Calculated properties

compound, space group, theory, result
Cs3Rb2AuBiSb, #160, PET-OMAD-S (machine-learned potential), "cell volume (hexagonal axes, 24 atoms) 1013 Å³"
α-cristobalite germanium dioxide, #92, HISS, cell volume 188.1 Å³; number of formula units Z 4
Cu8ZnCoTa6O24, #1, r²SCAN+U, unit cell volume (40 atoms) 434.8 Å³
Tl2TeBr6, P4/mnc, optB88-vdW, unit cell volume (Z = 2) 599.0 Å³
In6SbAs5, #156, PBE, unit cell volume (12 atoms) 372.1 Å³; volume per atom 31.01 Å³
platinum iron oxide PtFe2O4, #74, PBE+U, unit cell volume (Z = 4) 337.1 Å³; volume per atom 12.04 Å³
EuZnGeS4, #70, PBE, unit-cell volume 5179 Å³; number of atoms in the cell 224; volume per atom 23.12 Å³
Rh5Pd intermetallic, #164, PBEsol, cell volume V (Z = 1) 81.95 Å³